At the r2SCAN level, Mg2Pd2Ga (space group Immm) (remark: doubtful) shows a frequency of the lowest Γ-point optical mode (negative values denote imaginary frequencies) of 69.12 cm^-1.